Simulation summary

Formula; Functional; Remark; Static dielectric constant
amorphous In61Sn34Si5 oxide; DFT-r2SCAN; a learned potential made the glass; 15.756
amorphous Si48B27Li25 oxide; DFT-r2SCAN; a learned potential made the glass; 4.84
amorphous Ta2O5–SiO2–TeO2 (43.9 mol% Ta2O5, 11.5 mol% SiO2, 44.6 mol% TeO2); DFT-r2SCAN; a learned potential made the glass; 16.898
amorphous Hf0.41Zr0.35Al0.24O1.61N0.18; DFT-r2SCAN; a learned potential made the glass; 18.893
amorphous Hf0.75Si0.25O0.9N0.73; DFT-r2SCAN; a learned potential made the glass; 20.013
amorphous TiO2–BaO–GeO2–SiO2 (51 mol% TiO2, 30 mol% BaO, 11 mol% GeO2, 8 mol% SiO2); DFT-r2SCAN; a learned potential made the glass; 15.922
amorphous Ga2O3-In2O3 (molar ratio 64:36); DFT-r2SCAN; a learned potential made the glass; 13.042
amorphous SiO2–MgO–Al2O3 (75.3 mol% SiO2, 21.6 mol% MgO, 3.1 mol% Al2O3); DFT-r2SCAN; a learned potential made the glass; 5.321
amorphous TiO2–Nb2O5 (75.8 mol% TiO2, 24.2 mol% Nb2O5); DFT-r2SCAN; a learned potential made the glass; 28.578
amorphous Ga28Ge6Te21Se45 (at.%); DFT-r2SCAN; a learned potential made the glass; 14.962
amorphous Ge36Si27Te37; DFT-r2SCAN; a learned potential made the glass; 20.143
amorphous La2O3–Al2O3–HfO2 (35.8 mol% La2O3, 30.8 mol% Al2O3, 33.3 mol% HfO2); DFT-r2SCAN; a learned potential made the glass; 17.920
amorphous Al2O3–SrO–B2O3–SiO2 (27.2 mol% Al2O3, 44.1 mol% SrO, 19.9 mol% B2O3, 8.8 mol% SiO2); DFT-r2SCAN; a learned potential made the glass; 8.287
amorphous As18S82 (at.%); DFT-r2SCAN; a learned potential made the glass; 6.100
amorphous ZrO2–HfO2–MgO (45 mol% ZrO2, 36 mol% HfO2, 19 mol% MgO); DFT-r2SCAN; a learned potential made the glass; 22.019
amorphous N52Si48 (2.539 g/cc); DFT-r2SCAN; a learned potential made the glass; 8.860
amorphous HfO2–Nb2O5–TiO2–Al2O3 (62.3 mol% HfO2, 13.2 mol% Nb2O5, 18 mol% TiO2, 6.6 mol% Al2O3); DFT-r2SCAN; a learned potential made the glass; 20.144
amorphous Sb34As23Se43; DFT-r2SCAN; a learned potential made the glass; 25.159
amorphous Si0.81La0.14Al0.05O1.41N0.33; DFT-r2SCAN; a learned potential made the glass; 7.90
amorphous Si0.7La0.21Al0.09O0.57N0.85; DFT-r2SCAN; a learned potential made the glass; 12.073
amorphous Mg0.35Si0.3B0.27Al0.08O1.07N0.27; DFT-r2SCAN; a learned potential made the glass; 6.29
amorphous Si50Zn26Al24 oxide; DFT-r2SCAN; a learned potential made the glass; 6.648
amorphous Ga26Ge28Se46 (at.%); DFT-r2SCAN; a learned potential made the glass; 14.917
amorphous Ge6Sb11Te10Se73 (at.%); DFT-r2SCAN; a learned potential made the glass; 17.311